Simulation summary

1. Mg₄Ta₄FeRu₃Ni₄ (P4̄3m, cubic): PET-OMat-S (machine-learned potential) cell volume 233.3 Å³, number of formula units Z 1
2. NaGeTaO5 (C2/c): r2SCAN cell volume 410.9 Å³, number of atoms in the cell 32
3. Gd2CuO4 (I4/mmm): revPBE+D3 cell volume 177.9 Å³, number of atoms in the cell 14, volume per atom 12.71 Å³
4. TaOI3 (C2/m): r2SCAN+D4 cell volume 638.8 Å³, number of formula units Z 4
5. Ba₆Ge (P3̄1m, trigonal): r2SCAN cell volume (7 atoms) 435.1 Å³, volume per atom 62.15 Å³
6. MgSc₂N (P6₃/mmc, hexagonal): PET-OMat-S (machine-learned potential) cell volume 143.2 Å³, number of formula units Z 2
7. Li₈HfO₆ (R3̄, rhombohedral): PET-OMat-S+D3(BJ) (machine-learned potential) cell volume (hexagonal axes, 45 atoms) 385.7 Å³
8. NiIr2Zn5 (Pbam): r2SCAN+rVV10 cell volume 207.5 Å³, number of atoms in the cell 16, volume per atom 12.97 Å³
9. LaZnFeTiO6 (Pc): r2SCAN+U cell volume 242.2 Å³, number of formula units Z 2, volume per atom 12.11 Å³
10. ZrIr₂In (I4/mmm, tetragonal): r2SCAN cell volume 136.7 Å³, number of atoms in the cell 8, volume per atom 17.09 Å³
11. MoIrPt₂ (C2/m, monoclinic): r2SCAN cell volume 715.2 Å³, number of formula units Z 12
12. Sc₃Pd₁₂Sn (P4/mmm, tetragonal): r2SCAN cell volume (Z = 1) 252.5 Å³, volume per atom 15.78 Å³
13. strontium disulfate (SrS₂O₇) (Pmn2₁, orthorhombic): r2SCAN+rVV10 cell volume 242.0 Å³, number of formula units Z 2
14. Mg₂AuCu (Fm3̄m, cubic): MACE-MPA-0 (machine-learned potential) cell volume (Z = 4) 268.7 Å³
15. InGaSeTe (P3m1, trigonal): rev-vdW-DF2 cell volume 243.4 Å³, number of formula units Z 2, volume per atom 30.42 Å³
16. double perovskite LiPr₂RuO₆: r2SCAN cell volume 243.2 Å³, number of formula units Z 2, volume per atom 12.16 Å³
17. In₃GaN₂SbP (Cm, monoclinic): r2SCAN cell volume 332.4 Å³, number of formula units Z 2, volume per atom 20.78 Å³
18. KCdSb (P6₃mc, hexagonal): PBEsol cell volume (Z = 2) 230.2 Å³, volume per atom 38.36 Å³
19. Ga₃AlSb₄ (R3m, rhombohedral): PBEsol cell volume (hexagonal axes) 688.7 Å³, number of formula units Z 3, volume per atom 28.70 Å³
20. PdBrF (Pmmn, orthorhombic): r2SCAN+rVV10 cell volume 122.4 Å³, number of formula units Z 2
21. In5N2P3 (Imm2): PET-OMat-S (machine-learned potential) cell volume 434.5 Å³, number of atoms in the cell 20
22. indium monosulfide (InS) (I4/mmm, tetragonal): r2SCAN cell volume 178.6 Å³, number of atoms in the cell 8
23. Mg₃Zn₂Se₅ (I4/mmm, tetragonal): PBEsol cell volume 390.0 Å³, number of formula units Z 2
24. Bi₂FeAlO₆ (P4/mmm, tetragonal): PBE cell volume (Z = 1) 111.4 Å³, volume per atom 11.14 Å³
25. GeTe (Pnma): r2SCAN+D4 cell volume (Z = 4) 224.9 Å³, volume per atom 28.11 Å³
26. AmTa2O7 (C2/m): r2SCAN cell volume 485.2 Å³, number of atoms in the cell 40, volume per atom 12.13 Å³
27. rhodium dioxide (RhO₂) (Fm3̄m, cubic): PBE cell volume 119.3 Å³, number of formula units Z 4
28. MoPo₂ (P6₃/mmc, hexagonal): r2SCAN+D4 cell volume (Z = 2) 168.9 Å³
29. InFeRh4Al2 (P4/mmm): r2SCAN (remark: not the ground state) cell volume (Z = 1) 113.0 Å³
30. Ca16Al24Cr3WO64 (I-4): r2SCAN cell volume (Z = 2) 3210 Å³
31. Eu₄Hf₁₃N₂₁ (P3, trigonal): r2SCAN cell volume (Z = 1) 532.4 Å³
32. tellurium trioxide (TeO₃) (R3̄c, rhombohedral): PBEsol cell volume (hexagonal axes, 24 atoms) 280.3 Å³, volume per atom 11.68 Å³